First-principles data

formula; space group; case; functional; remark; result
Sc2Bi2STe5; R3m, #160; -; rVV10; -; mh* (harmonic average over directions) 0.333 m_e
Al2ZnSe3Te; P1, #1; -; r2SCAN; -; "mean clamped-ion dielectric constant 6.058; directionally averaged long-wavelength refractive index 2.461"
ZrTe2Br2; C2/m, #12; -; r2SCAN+rVV10; -; "dNN(Te–Te) 2.70 Å; Zr–Br nearest-neighbor distance 2.71 Å"
SnBeAg2S4; I-4, #82; -; r2SCAN shifted to the HSE06 gap; -; "RI at 589 nm (polarization ⊥ c) 2.78; c-axis refractive index at 589 nm 2.84"
HfCdN2; I-42d, #122; -; MACE-MPA-0+D3(BJ) (machine-learned potential); without LO-TO splitting; highest-frequency Γ mode without LO–TO splitting 703 cm^-1
SnPt7Ge2; I4/mmm, #139; -; r2SCAN; -; DOS(EF) (with SOC) 0.33 per eV per atom
In5Ag4La2; Immm, #71; -; r2SCAN; -; ΔEf -0.36 eV per atom
CoLiF4; P21/c, #14; (010) slab, outermost layer F, subsurface F and LiCo; r2SCAN+U; -; E_surf 0.60 J m-2
half-Heusler PtMnSb; -; (331) slab; r2SCAN; -; E_surf 1.13 J m-2
tantala; Cm, #8; small electron polaron; r2SCAN; -; "polaron stabilization energy 0.27 eV; Ec − Et 0.66 eV; strain energy of the distorted lattice 0.39 eV"
HfTaC2; R3m, #160; -; PBEsol; -; "lowest zone-center optical phonon frequency (negative if imaginary) 119.1 cm^-1; ab-plane electron-phonon resistivity at room temperature 36.41 uOhm cm; ρph(300 K) along c 98.45 uOhm cm; electron-phonon interaction constant lambda 0.717; 300 K electron mean free path 2.855 nm"
BeSnP2; I-42d; -; HSE06; -; "electronic contribution to the dielectric constant 9.36; n 3.06; optical anisotropy Δn 0.076; sub-bandgap reflectance 0.257; optical polarizability 14.0 Å³ per formula unit"
Tl2GeO3; C2/c, #15; -; HSEsol; -; volume per atom 19.1 Å^3/atom
Mn2KCs3Br9; P-3m1, #164; -; r2SCAN+U+rVV10; -; "zz component of the K electric-field-gradient tensor in its principal axis system -0.88 ×10²¹ V/m²; K quadrupolar asymmetry parameter ηQ 0.00; modulus of the potassium nuclear quadrupole coupling e²Qq/h 1.29 MHz; frequency of the uppermost K NQR line 0.643 MHz; zz component of the Mn electric-field-gradient tensor in its principal axis system 0.68 ×10²¹ V/m²; Mn quadrupolar asymmetry parameter ηQ 0.00"
Pt2ZrS2Se4; P3m1, #156; -; HSE06+D3(BJ); -; "D(E) averaged from about 0.2 eV below to about 0.2 eV above EF 0.102 states/eV per atom; modulus of rigidity (Hill average) 41.66 GPa; modulus of elasticity (Hill average) 100.8 GPa; elastic stiffness c11 182.5 GPa; elastic stiffness c12 48.88 GPa; elastic stiffness c13 26.16 GPa"
Al3BN2Sb2; Cm; -; PET-OMat-S (machine-learned potential); -; "modulus of rigidity (Hill average) 42.04 GPa; modulus of elasticity (Hill average) 109.0 GPa; Poisson's ratio νH in the Hill approximation 0.296; vL (polycrystal) 5.605 km s⁻¹; polycrystalline shear wave velocity 3.015 km s⁻¹; elastic-constant Debye temperature TD 395.2 K"
Al4AuPt3Ca2; P-4m2, #115; -; r2SCAN; -; "Pt–Al nearest-neighbor distance 2.46 Å; Au–Al nearest-neighbor distance 2.53 Å; Ca–Al nearest-neighbor distance 3.29 Å"
ThBa6O8; Fm-3m, #225; -; r2SCAN; -; volume per atom 22.1 Å^3/atom
CuMgTi2O6; P-1; -; r2SCAN+U; -; "max. atomic moment 0.67 μ_B; saturation magnetisation μ_0M_s 0.00 T; energy gain of the FM state over the most stable alternative spin configuration -5 meV per magnetic atom"
NiTaB; Cmcm, #63; -; r2SCAN; -; "zz component of the Ta electric-field-gradient tensor in its principal axis system -5.57 ×10²¹ V/m²; Ta quadrupolar asymmetry parameter ηQ 0.65; modulus of the tantalum nuclear quadrupole coupling e²Qq/h 427 MHz; frequency of the uppermost Ta NQR line 87.5 MHz; zz component of the Ni electric-field-gradient tensor in its principal axis system 2.44 ×10²¹ V/m²; Ni quadrupolar asymmetry parameter ηQ 0.10"
K3Np2O7; P-1; -; r2SCAN+U; -; "energy above the convex hull 32 meV/atom; density 5.79 g cm⁻³"
CrSr2N3; P-1, #2; (110) slab, outermost layer Sr, subsurface 2 N; r2SCAN; The ionisation energy lies outside the usual range, so it may be wrong; Δz of surface Sr (positive away from the slab center) -0.14 Å
amorphous Sn80In12Si8 oxide; -; -; r2SCAN+rVV10; "a learned potential made the glass; this method failed its lab check; its conductivities tend to be low"; 600 K thermal conductivity by the Allen-Feldman (AF) method 0.873 W/m·K
RhNbTa14; Cmmm, #65; -; r2SCAN; -; incompressibility 207 GPa